Calculated properties

monoclinic CaY₂Te₂Se₂ [P2/m, monoclinic] was studied in r2SCAN+rVV10, where its frequency of the highest phonon mode equals 258 cm⁻¹, its highest long-wavelength LO phonon frequency ω_LO equals 258 cm⁻¹, its phonon band centre equals 130 cm⁻¹, its T_D derived from the average phonon frequency equals 249 K, its widest gap in the phonon density of states equals 0 cm⁻¹ and its energy of zero-point lattice vibrations equals 24.1 meV per atom.
Within r²SCAN, tetragonal Sr₂Au₂In [P4/mbm, tetragonal] is found to have a zz component of the Sr electric-field-gradient tensor in its principal axis system of -2.56 ×10²¹ V/m², a (V_xx − V_yy)/V_zz at the Sr site of 0.89, an absolute value of eQV_zz/h at the strontium nucleus of 18.9 MHz, a frequency of the uppermost Sr NQR line of 2.93 MHz, a zz component of the In electric-field-gradient tensor in its principal axis system of 5.15 ×10²¹ V/m² and a (V_xx − V_yy)/V_zz at the In site of 0.00.
AgMg2InTe4 [I-42m] was studied in r²SCAN, where its rms displacement of Te along one axis at 0 K equals 4.4 pm and its rms displacement of Te along one axis at 300 K equals 13.0 pm.
The Fe_Nb defect in ferroelectric lithium niobate was studied in r2SCAN with HSE06 band edges (remark: further charges may be stable), where its emission linewidth at 300 K for electron capture by the 0 charge state equals 0.71 eV.
Within r2SCAN with HSE06 band edges, the Zr_Y defect in monoclinic BaY₄Si₅O₁₇ [P2₁/m, monoclinic] (site 4f at 0.35 0.66 0.02) is found to have a PL FWHM (300 K, hole capture, initial charge 0) of 0.77 eV.
Ta4Mo [R-3m] was studied in PET-OMAD-S (machine-learned potential) (remark: without LO-TO splitting), where its top zone-centre optical mode equals 208 cm⁻¹.
orthorhombic ScAlN₂(010) [wurtzite (10-10)] with an InSe(0001) (P-6m2) overlayer was studied in r2SCAN+rVV10 with HSE06 band edges, where its valence band discontinuity ΔE_v (positive if higher in InSe) equals -0.455 eV and its conduction band discontinuity ΔE_c (positive if higher in InSe) equals -3.56 eV.
Within r²SCAN, orthorhombic ScZr₂Fe [Immm, orthorhombic] (remark: metallic, and in good metals electrons carry most of the heat) is found to have a B/G of 1.78, a speed of sound (longitudinal) of 5.15 km s⁻¹, a transverse sound velocity of 2.92 km s⁻¹, a mean sound speed of 3.24 km s⁻¹, a θ_D of 356 K and a minimum lattice thermal conductivity κ_min of 0.83 W/(m·K).
hexagonal Nb₃AsTe₃ [P6₃/m, hexagonal] was studied in r²SCAN, where its volume-specific absorption cross-section σ_abs/V of a small sphere in H₂O (400–700 nm) equals 12 μm²/μm³ and its volume-specific absorption cross-section σ_abs/V of a small sphere in H₂O (700–1350 nm) equals 6.5 μm²/μm³.
La2TiZnAs2O2 [P-4m2] was studied in r²SCAN, where its nearest-neighbour bond length d(La–O) equals 2.38 Å, its nearest-neighbour bond length d(Ti–As) equals 2.57 Å and its nearest-neighbour bond length d(Zn–As) equals 2.57 Å.
Within PBEsol, monoclinic BaMg₄O₅ [C2/m, monoclinic] is found to have a lowest optical phonon frequency at Γ (imaginary shown as negative) of 83.30 cm⁻¹, an average ε_∞ of 3.647 and a mean long-wavelength refractive index of 1.910.
Heusler TiMnCo₂ was studied in r2SCAN + SOC, where its Ti orbital moment for magnetization along the a axis equals -0.012 μ_B, its Mn orbital moment for magnetization along the a axis equals 0.009 μ_B and its Co orbital moment for magnetization along the a axis equals 0.040 μ_B.